formula & symmetry & case & theory & result \\
\hline
Cs2RbVCl6 & Fm-3m & - & r2SCAN+U+rVV10 & ΔE_f -2.01 eV per atom \\
HfMnGe & Pnma & - & r2SCAN + spin-orbit coupling & magnetic anisotropy constant K 0.70 MJ/m³; MCA energy 0.22 meV per magnetic atom \\
La3InSe2 & Immm & - & r2SCAN+rVV10 & In 5p PDOS per atom integrated over occupied states 2.2; barycentre of the filled part of the In 5p band referenced to the Fermi energy -0.85 eV; Se 4p PDOS per atom integrated over occupied states 4.5; barycentre of the filled part of the Se 4p band referenced to the Fermi energy -3.98 eV \\
KAgTl2O2 & Cm & cell parameters taken from KNaTl2O2 & r²SCAN & lowest zone-centre optic mode frequency (negative when imaginary) 45.98 1/cm; ⟨ε_∞⟩ 6.378; zero-frequency electronic refractive index (directional average) 2.525 \\
Na5CuO2S & P4/mmm & Mg substituting for Cu, 1 in 4 & WC & total magnetization of the cell 0.926 Bohr magnetons; maximum local spin moment 0.271 Bohr magnetons \\
Cs3Sr2CaCl9 & P-3m1 & - & r2SCAN+rVV10 & Ca NQCC (absolute value) 0.088 MHz; highest pure quadrupole resonance frequency of calcium 0.019 MHz \\
RbLi2YCl6 & R-3 & - & r2SCAN+rVV10 & Y quadrupolar asymmetry parameter η_Q 0.00; zz component of the Cl electric-field-gradient tensor in its principal axis system 2.03 ×10²¹ V/m²; Cl quadrupolar asymmetry parameter η_Q 0.25; Cl NQCC (absolute value) 4.02 MHz; highest pure quadrupole resonance frequency of chlorine 2.03 MHz \\
BaMgTe2O7 & Ama2 & Cl on O's site, site 8c at 0.01 0.34 0.81 & r2SCAN with HSE06 band edges & E_ZPL (hole capture, initial charge -1) 2.41 eV; relaxation energy E_rel (hole capture, initial charge -1) 0.97 eV; mean phonon energy ħω for hole capture at q = -1 47 meV; Huang–Rhys factor (lower bound) for hole capture in the -1 charge state 20.6; crossing-point barrier for nonradiative multiphonon hole capture by the center in charge state -1 0.53 eV; emission maximum assuming radiative hole capture by a center of charge -1 1.43 eV \\
Ti3Mn3N & Fd-3m & double counting: fixed, bands: pbesol, kelvin: 600 & PBEsol+DMFT at 600 K with a fixed double counting, paramagnetic & band gap of the paramagnetic state from DMFT 0.0 eV; DMFT quasiparticle mass enhancement m*/m_b 1.90; Sommerfeld coefficient γ per formula unit from DMFT 18.6 mJ/(mol K²); maximum single-axis long-lived local moment of the paramagnetic phase from DMFT 1.00 Bohr magnetons; maximum instantaneous local moment along a single axis (DMFT) 2.36 Bohr magnetons \\
ScAgAl3 & Cmmm & - & r²SCAN & K_0 90 GPa \\
YbMgTl2 & Fm-3m & - & r²SCAN & ħω_p 4.32 eV; Fermi velocity v_F (rms) 7.64 ×10⁵ m/s; ρλ 21.6 ×10⁻¹⁶ Ω m² \\
MgBe3Se4 & P-43m & (001) in-plane biaxial strain of +3% & GGA-PBEsol & hole effective mass (harmonic mean over directions) 0.437 m0; ΔE vs. the undeformed cell 10.01 meV per atom; mean in-plane stress (negative in compression) 2.744 GPa \\
TiHfCu & I4/mmm & random solid solution & r²SCAN & mixing energy 24.6 meV per atom; enthalpic interaction parameter 0.147 eV per shared site; D_calc 9.49 g/cm^3; relative volume of mixing ΔV_mix/V_Vegard 0.6 % \\
Co3CuAl2 & P4mm & neutral V_Al (next to 4 Al, 9 Co and 1 Cu), 24-atom simulation cell & GGA-PBEsol & average DOS within approximately ±0.4 eV of the Fermi level 0.924 states/eV per atom; degree of spin polarisation around E_F -47.47 %; total magnetization of the cell 12.76 Bohr magnetons; maximum local spin moment 1.452 Bohr magnetons \\
Sc2Co2Sn & Cmmm & - & r²SCAN & total magnetic moment per atom 0.36 μ_B/atom \\
cubic TiC(100)/hexagonal Ti2AlC(0001) interface & - & - & r2SCAN+rVV10 & work of interfacial separation 4.04 J m-2; minimum interfacial distance 2.19 angstrom; work function difference (TiC minus Ti2AlC) -0.222 eV \\